La7Co2In3 in Cmmm; DFT-r2SCAN; hull distance: 55 meV atom⁻¹; atomisation energy per atom: 4.02 eV/atom; N(E_F): 0.71 per eV per atom; Sommerfeld constant without mass enhancement: 20.2 mJ/(mol K²); density: 6.64 g/cm³
HfTaFe4 in F-43m; DFT-r2SCAN; hull distance: 12 meV atom⁻¹; atomisation energy per atom: 5.65 eV/atom; N(E_F): 0.57 per eV per atom; Sommerfeld constant without mass enhancement: 8.10 mJ/(mol K²); density: 11.59 g/cm³; DFT+SOC formation energy: -0.162 eV/atom
LaZnGa4 in Cmcm; DFT-r2SCAN; hull distance: 107 meV atom⁻¹; atomisation energy per atom: 3.18 eV/atom; N(E_F): 0.34 per eV per atom; Sommerfeld constant without mass enhancement: 4.80 mJ/(mol K²); density: 6.79 g/cm³
Fe2NbTe3 in P21/m; r2SCAN+rVV10; hull distance: 21 meV atom⁻¹; atomisation energy per atom: 4.31 eV/atom; N(E_F): 0.21 per eV per atom; Sommerfeld constant without mass enhancement: 2.94 mJ/(mol K²); density: 6.74 g/cm³; DFT+SOC formation energy: -0.280 eV/atom
BaPdPtO6 in P312; DFT-r2SCAN; 50 K vibrational entropy: 22.5 J/(mol K); 100 K vibrational entropy: 61.2 J/(mol K); 200 K vibrational entropy: 133.2 J/(mol K); 298 K vibrational entropy: 194.4 J/(mol K); 600 K vibrational entropy: 329.4 J/(mol K); 1000 K vibrational entropy: 439.2 J/(mol K)
KDy2Cl7 in P21/c; r2SCAN+rVV10; 50 K vibrational entropy: 58 J/(mol K); 100 K vibrational entropy: 145 J/(mol K); 200 K vibrational entropy: 282 J/(mol K); 298 K vibrational entropy: 373 J/(mol K); 600 K vibrational entropy: 543 J/(mol K); 1000 K vibrational entropy: 669 J/(mol K)
CuGaTeSe in R3m; r2SCAN+rVV10; hull distance: 114 meV atom⁻¹; atomisation energy per atom: 3.42 eV/atom; N(E_F): 0.24 per eV per atom; Sommerfeld constant without mass enhancement: 2.28 mJ/(mol K²); density: 5.73 g/cm³; DFT+SOC formation energy: -0.323 eV/atom
Sr2ZnNbO6 in P21/c; DFT-r2SCAN; hull distance: 69 meV atom⁻¹; atomisation energy per atom: 5.51 eV/atom; N(E_F): 0.29 per eV per atom; Sommerfeld constant without mass enhancement: 6.9 mJ/(mol K²); density: 5.67 g/cm³
Ti2AlC MAX phase in P63/mmc; DFT-r2SCAN; heat capacity at 50 K and constant volume: 5.6 J/(mol K); heat capacity at 100 K and constant volume: 28.8 J/(mol K); heat capacity at 200 K and constant volume: 61.6 J/(mol K); heat capacity at 298 K and constant volume: 77.6 J/(mol K); heat capacity at 600 K and constant volume: 92.8 J/(mol K); heat capacity at 1000 K and constant volume: 97.2 J/(mol K) [lab value: heat capacity 78 J/(mol K) (ceramic, 298 K)]
melt-quenched amorphous GaGeSe (atomic ratio Ga:Ge:Se = 8:11:81); r2SCAN+rVV10 (remark: a learned potential made the glass); vibrational entropy at 300 K: 5.03 k_B per atom; vibrational zero-point energy: 26.5 meV atom⁻¹
ordered CdTe0.75S0.25 in Pmn21; r2SCAN+rVV10; 50 K vibrational entropy: 19.4 J/(mol K); 100 K vibrational entropy: 41.2 J/(mol K); 200 K vibrational entropy: 71.0 J/(mol K); 298 K vibrational entropy: 89.8 J/(mol K); 600 K vibrational entropy: 124.0 J/(mol K); 1000 K vibrational entropy: 149.4 J/(mol K)
Y3NiIn5 in P-62m; PBEsol+DMFT; γ_el: 7.848 mJ/(mol K²)
Sr2AuIn in P4/mmm; DFT-r2SCAN; hull distance: 58 meV atom⁻¹; atomisation energy per atom: 2.99 eV/atom; N(E_F): 0.66 per eV per atom; Sommerfeld constant without mass enhancement: 6.20 mJ/(mol K²); density: 6.63 g/cm³; DFT+SOC formation energy: -0.634 eV/atom
Y2Zr4Pt5Rh in I4/mmm; PBEsol+DMFT; γ_el: 22.14 mJ/(mol K²)
ScTaFe2 in P4/mmm; DFT-r2SCAN; hull distance: 140 meV atom⁻¹; atomisation energy per atom: 5.31 eV/atom; N(E_F): 0.31 per eV per atom; Sommerfeld constant without mass enhancement: 2.92 mJ/(mol K²); density: 9.78 g/cm³; DFT+SOC formation energy: 0.008 eV/atom
Pd5AgP in P4/mmm; DFT-r2SCAN; hull distance: 6 meV atom⁻¹; atomisation energy per atom: 4.15 eV/atom; N(E_F): 0.38 per eV per atom; Sommerfeld constant without mass enhancement: 6.30 mJ/(mol K²); density: 10.42 g/cm³
Nb6MoZn in I4/mmm; DFT-r2SCAN; hull distance: 98 meV atom⁻¹; atomisation energy per atom: 5.70 eV/atom; N(E_F): 1.10 per eV per atom; Sommerfeld constant without mass enhancement: 20.72 mJ/(mol K²); density: 8.63 g/cm³
A15 V3As in Pm-3n; DFT-r2SCAN; hull distance: 0.0 meV atom⁻¹; atomisation energy per atom: 4.75 eV/atom; N(E_F): 0.40 per eV per atom; Sommerfeld constant without mass enhancement: 3.80 mJ/(mol K²); density: 7.26 g/cm³
Y2Ir3Rh in R-3m; PBEsol+DMFT; γ_el: 6.930 mJ/(mol K²)
Co2NiIn3 in I4/mmm, I4/mmm order with 56% unlike pairs; PBEsol+DMFT; γ_el: 24.840 mJ/(mol K²)
AcRuGeN in P4/nmm; DFT-r2SCAN; hull distance: 0.0 meV atom⁻¹; atomisation energy per atom: 5.49 eV/atom; N(E_F): 0.26 per eV per atom; Sommerfeld constant without mass enhancement: 2.48 mJ/(mol K²); density: 9.36 g/cm³; DFT+SOC formation energy: -0.870 eV/atom
MnCo3Al2 in P-3m1; DFT-r2SCAN; hull distance: 6 meV atom⁻¹; atomisation energy per atom: 4.51 eV/atom; N(E_F): 0.41 per eV per atom; Sommerfeld constant without mass enhancement: 5.76 mJ/(mol K²); density: 6.93 g/cm³
Sr5Mg8Hg4PbAs12 in C2/m, element: Pb; a learned potential, harmonic, on a structure that the potential relaxed and DFT didn't; ω_upper/ω_lower of the lowest phonon gap (MLIP, 1 if none): 1.18; zero-point vibrational energy (ZPVE) from a machine-learning interatomic potential: 27.9 meV atom⁻¹; vibrational contribution to the entropy at T = 298 K (ML potential): 1134 J/(mol K); average vibrational frequency of Pb from a machine-learning potential: 46 cm⁻¹; rms displacement of Pb along one axis at 298 K from a machine-learned potential: 0.163 Å
Ca2IrP2 in C2/m; DFT-r2SCAN; hull distance: 88 meV atom⁻¹; atomisation energy per atom: 4.72 eV/atom; N(E_F): 0.34 per eV per atom; Sommerfeld constant without mass enhancement: 4.00 mJ/(mol K²); density: 5.34 g/cm³; DFT+SOC formation energy: -1.100 eV/atom
ordered Ta0.75Nb0.25W in Pmm2; PBEsol+DMFT; γ_el: 4.624 mJ/(mol K²)
V2Mo in C2/m; DFT-r2SCAN; hull distance: 18 meV atom⁻¹; atomisation energy per atom: 5.08 eV/atom; N(E_F): 1.04 per eV per atom; Sommerfeld constant without mass enhancement: 7.35 mJ/(mol K²); density: 7.84 g/cm³
CoPS in Pbca; DFT-r2SCAN; heat capacity at 50 K and constant volume: 3.0 J/(mol K); heat capacity at 100 K and constant volume: 19.2 J/(mol K); heat capacity at 200 K and constant volume: 48.3 J/(mol K); heat capacity at 298 K and constant volume: 60.6 J/(mol K); heat capacity at 600 K and constant volume: 70.8 J/(mol K); heat capacity at 1000 K and constant volume: 73.5 J/(mol K)
melt-quenched amorphous W3Si2; DFT-r2SCAN (remark: a learned potential made the glass); N(E_F): 0.49 per eV per atom; Sommerfeld parameter γ without mass enhancement: 1.4 ×10⁻⁴ k_B/K per atom
SrCuGe in I41md; DFT-r2SCAN; hull distance: 31 meV atom⁻¹; atomisation energy per atom: 3.64 eV/atom; N(E_F): 0.42 per eV per atom; Sommerfeld constant without mass enhancement: 3.00 mJ/(mol K²); density: 5.41 g/cm³
La2TaIr4Ge3 in P-4m2; DFT-r2SCAN; hull distance: 21 meV atom⁻¹; atomisation energy per atom: 6.44 eV/atom; N(E_F): 0.64 per eV per atom; Sommerfeld constant without mass enhancement: 15.1 mJ/(mol K²); density: 12.58 g/cm³; DFT+SOC formation energy: -0.837 eV/atom
CoNiAl2 in P4/mmm, cell parameters taken from CoNiZn2; PBEsol+DMFT; γ_el: 10.096 mJ/(mol K²)
Ni3Zn2Ga in P-3m1; DFT-r2SCAN; hull distance: 5 meV atom⁻¹; atomisation energy per atom: 3.60 eV/atom; N(E_F): 0.55 per eV per atom; Sommerfeld constant without mass enhancement: 7.80 mJ/(mol K²); density: 8.92 g/cm³